Calculations on K_Ba in Ba4Nb2TeO12 (R3m) (site 3a at 0 0 0.15, in the growth that favours it most) with r2SCAN with HSE06 band edges (remark: further charges may be stable) yield a formation energy with Fermi level at valence band top (charge +1) of 2.19 eV, a formation energy with Fermi level at valence band top (charge 0) of 1.66 eV and a formation energy with Fermi level at valence band top (charge -1) of 2.57 eV.
Calculations on Hf2TcIr (Fm-3m) with r²SCAN yield an interband ε2 (3 eV) of 19 and an interband ε2 (5 eV) of 11.
Calculations on Fm-3m Pb(111) on Fm-3m SnF3(111) with r2SCAN+rVV10 with HSE06 band edges (remark: this method failed a lab check: a barrier's change between two metals on one substrate) yield an electron barrier of 1.04 eV and a hole barrier of 2.93 eV.
Calculations on ZrZnGa4Al10 (P4/mmm) with phonons alone in r2SCAN, at 300 K yield a mean free path of electrons at 300 K in r2SCAN of 11.0 nm.
Calculations on Ag2ZrF6 (P42/mnm) with HSE06 yield a calculated band gap of 4.39 eV.
With r2SCAN+rVV10, we obtain for Sb2TeS2 (R-3m) a calculated least direct gap with spin-orbit coupling of 0.86 eV.
With r²SCAN, we obtain for Sr2Rh4ZnAs3 (P-4m2) a permittivity at 633 nm (ε1) of -0.47 and a permittivity at 633 nm (ε2) of 15.
Calculations on Fe on Zn's site in Zn2TeSe (R3m) (site 3a at 0 0 0) with r2SCAN+rVV10 with HSE06 band edges yield a unpaired electrons (charge +1) of 5 and a unpaired electrons (charge 0) of 4.
With HSE06, we obtain for CdCoSnO4 (Imma) a calculated least direct gap of 1.88 eV and a calculated band gap with spin-orbit coupling of 1.85 eV.
With HSE06, we obtain for a (1 1 1)-oriented PbZrF6 surface (Cmme) (top layer half a plane of F, then F, half a plane of F and Pb, from the bulk band edges) a surface electron affinity of 2.98 eV.
With r²SCAN, we obtain for Cu2AuGe (Cmmm) a volume of 15.7 Å³/atom.
With r²SCAN, we obtain for Ni2ZrGe (P63/mmc) (remark: metallic, and in good metals electrons carry most of the heat) an electronic thermal conductivity by Wiedemann Franz at 300 K of 21 W/(m K), a bulk over shear modulus of 2.06, a longitudinal sound speed of 5.95 km/s, a transverse sound speed of 3.23 km/s, a mean sound speed of 3.60 km/s, a Debye temperature of 442 K and a minimum lattice thermal conductivity of 1.2 W/(m K).